## zinc-blende gallium phosphide
PBEsol, with HSE06's band energies results
ambipolar carrier mobility: 304 cm² V⁻¹ s⁻¹